DFT results

When cubic Ni6Nd3Si2 (#229) is calculated with r2SCAN meta-GGA, the cell volume is 703.1 Å³ and the number of formula units Z is 4. We ran r2SCAN meta-GGA on Li2AgIn (F-43m) and found that its cell volume (Z = 4) is 281.5 Å³. When OsGe2 (C2/m) is calculated with r²SCAN+rVV10, the cell volume (12 atoms) is 186.7 Å³. When BaLa2In2Se7 (Pbam) is calculated with revPBE, the cell volume (24 atoms) is 701.8 Å³. When orthorhombic ThBiGdO2 (#64) is calculated with r2SCAN meta-GGA, the cell volume (Z = 8) is 826.8 Å³. We ran r2SCAN meta-GGA on CsGeS3 (P-1) and found that its cell volume is 296.9 Å³ and its number of formula units Z is 2. When orthorhombic ordered In0.25Ga0.75P0.25As0.75 (#38) is calculated with HSE06 hybrid DFT, the cell volume is 378.1 Å³ and the number of atoms in the cell is 16. When triclinic C32H40N2O4 (#1) is calculated with r²SCAN+rVV10, the cell volume is 648.2 Å³ and the number of atoms in the cell is 78.